First-principles data

NdNi2Sb2 (P4/nmm) | DFT (r2SCAN) (remark: 4f levels left out) | energy above hull: 0.0 meV/atom | states at Fermi level: 0.41 per eV per atom | unenhanced Sommerfeld coefficient: 4.80 mJ/(mol K²) | density: 8.49 g/cm³ | formation energy with spin-orbit coupling: -0.677 eV/atom